Calculations on Ba3 Cr2 O9 Sb1 in Ama2 with r²SCAN+U yield a depth of the opposite-spin VBM below the overall VBM of 0.83 eV and a spin splitting between the conduction band edges of 2.77 eV.